Sb2O5 (C2/c) by r2SCAN → unit cell volume (Z = 4) 322.8 Å³, volume per atom 11.53 Å³
HgO (R3m) by PBEsol → unit cell volume (hexagonal axes) 516.1 Å³, number of atoms in the cell 30, volume per atom 17.20 Å³
AlB2P2Sb (P3m1) by PBE → unit cell volume 102.1 Å³, number of formula units Z 1
LaAuO (R-3m) by MACE-MPA-0 (machine-learned potential) → unit cell volume (hexagonal axes, Z = 6) 387.2 Å³
Pd (Fm-3m) by MEAM (force field) → unit-cell volume (4 atoms) 58.82 Å³, volume per atom 14.71 Å³
GeAs (C2/m) by rVV10 → unit cell volume 202.0 Å³, number of formula units Z 4
LaLuSe3 (Cmcm) by r2SCAN+rVV10 → volume of the unit cell (20 atoms) 530.0 Å³
Cs2KAlP2 (Ibam) by r2SCAN+rVV10 → unit-cell volume (Z = 4) 753.1 Å³, volume per atom 31.38 Å³
Ni3Ga2Ge (P6/mmm) by r2SCAN → conventional cell volume 83.16 Å³, number of formula units Z 1, volume per atom 13.86 Å³
Sc2BiSbTe6 (Pm) by r2SCAN+D3(BJ) → unit-cell volume 315.7 Å³, number of formula units Z 1
TaTc2Al (Fm-3m) by r2SCAN → volume of the unit cell 240.0 Å³, number of formula units Z 4, volume per atom 15.00 Å³
HfNbAlC (P-3m1) by PBE → volume of the unit cell (8 atoms) 125.7 Å³, volume per atom 15.72 Å³